First-principles data

formula	space group	functional	result
cubic Co3AuN	Pm-3m	DFT (r2SCAN)	unit cell volume (Z = 1) 55.95 Å³
trigonal HfPt7Cu	P312	DFT (r2SCAN)	unit cell volume (9 atoms) 138.1 Å³
monoclinic Mn2W2O9	C2/c	DFT (r2SCAN)	unit cell volume 562.6 Å³; number of atoms in the cell 52; volume per atom 10.82 Å³
monoclinic NaZnGe	P21/c	DFT (r2SCAN)	unit cell volume (12 atoms) 245.3 Å³
hexagonal U3HfSb5	P63/mcm	r2SCAN+rVV10	unit cell volume 465.5 Å³; number of formula units Z 2
tetragonal ZrO2	P42/nmc	MS0	unit cell volume (Z = 2) 68.36 Å³; volume per atom 11.39 Å³
monoclinic Sr5Pd2	C2/c	DFT (r2SCAN)	unit cell volume 1038 Å³; number of formula units Z 4
FrAgCu2Te2	C2/m	DFT (r2SCAN)	unit cell volume 445.8 Å³; number of formula units Z 2